When Co4SiGe (Pmn2_1) is calculated with r²SCAN (remark: doubtful), the heat of formation is -0.16 eV atom⁻¹.
We ran r2SCAN+rVV10 on SrPb3Br8 (R-3m) and found that its heat of formation is -1.36 eV atom⁻¹.